DFT results

PBEsol predicts that α-Sn (Fd-3m) has a volume of the conventional unit cell (8 atoms) of 279.3 Å³ and a volume per atom of 34.92 Å³.